1. Sr3HfSnO7 (space group I4mm), on the lattice of Ca3HfSnO7: GW (G₀W₀@r2SCAN) calculated band gap 5.64 eV